Calculated properties

[HSE12s+SOC] W3Cu2 in I4/mmm: cell volume = 143.8 Å³, number of formula units Z = 2
[SevenNet-l3i5 (machine-learned potential)] Fe4IrGa5 in P4/mmm: cell volume (Z = 1) = 127.1 Å³
[r2SCAN] Ag3Cl2F in I4/mmm: cell volume (Z = 2) = 231.1 Å³
[rSCAN] ScAgCd2 in Fm-3m: cell volume = 315.3 Å³, number of atoms in the cell = 16
[LDA] HfPtSSe3 in Pm: cell volume = 247.0 Å³, number of atoms in the cell = 12
[CHGNet 0.3.0 (machine-learned potential)] chalcopyrite CuAlTe2: cell volume (16 atoms) = 447.2 Å³
[WC] GeSi3 in P3m1: cell volume (4 atoms) = 84.03 Å³
[PBEsol] SnSiO4 in C2: cell volume = 424.7 Å³, number of atoms in the cell = 24
[PET-MAD-S 1.6 (machine-learned potential)] RbNaBe2P2 in P4mm: cell volume (6 atoms) = 122.3 Å³
[r2SCAN+rVV10] La6P2N in P21/c: cell volume (Z = 2) = 493.4 Å³
[LDA] Rb2SrCd2O4 in C2/m: cell volume (Z = 2) = 337.9 Å³
[SevenNet-0 (machine-learned potential)] AgCuAsO4 in I-4: cell volume (Z = 2) = 204.1 Å³
[PBEsol] wurtzite GaAs: cell volume (Z = 2) = 92.05 Å³
[r2SCAN] NaGdGe38Se8S32 in P1: cell volume = 1888 Å³, number of atoms in the cell = 80
[MACE-MPA-0 (machine-learned potential)] α-quartz SiO2 in P3121: cell volume (9 atoms) = 120.3 Å³
[r2SCAN+rVV10] Ca3Pd2Ga9 in Immm: cell volume = 508.5 Å³, number of atoms in the cell = 28